First-principles data

Calculations on the palladium copper silicide Pd<sub>4</sub>Cu<sub>3</sub>Si [I4/mmm, No. 139] with r2SCAN meta-GGA yield a volume of the conventional unit cell of 210.4 Å³, a number of formula units Z of 2 and a volume per atom of 13.15 Å³.
Calculations on the manganese iron iridium oxide MnFe<sub>2</sub>IrO<sub>6</sub> [R32, No. 155] with r2SCAN+U yield a unit-cell volume (hexagonal axes, 60 atoms) of 631.8 Å³.
With DFT-LDA, we obtain for AsS<sub>2</sub> [C2/m, No. 12] a unit cell volume of 229.2 Å³ and a number of formula units Z of 4.
Calculations on K2TlAsI6 [R3] with r2SCAN meta-GGA yield a unit-cell volume (hexagonal axes) of 1331 Å³ and a number of formula units Z of 3.
Calculations on NiCrSiO<sub>5</sub> [C2/c, No. 15] with r2SCAN+U yield a cell volume V of 324.5 Å³ and a number of formula units Z of 4.
With PBE+D3(BJ), we obtain for the tin copper oxide SnCuO<sub>2</sub> [P4mm, No. 99] a cell volume of 60.45 Å³ and a number of atoms in the cell of 4.
With HSE06 hybrid DFT, we obtain for Sr<sub>3</sub>AsFBr<sub>2</sub> [P4/mmm, No. 123] a conventional cell volume (7 atoms) of 228.8 Å³ and a volume per atom of 32.68 Å³.
With PET-MAD-S 1.6 (machine-learned potential), we obtain for the lithium gallium silicide LiGaSi [P6<sub>3</sub>/mmc, No. 194] a cell volume V of 113.5 Å³ and a number of formula units Z of 2.